Formula & Theory & W_sep [J/m²] & d_min across the interface [Å] & Interface dipole potential step [eV] \\
\hline
AgAlTe2(101) [I-42d]/AgGaTe2(101) [I-42d] interface, coincidence cell 2 & r2SCAN+rVV10 & 0.92 & 2.61 & 0.16 \\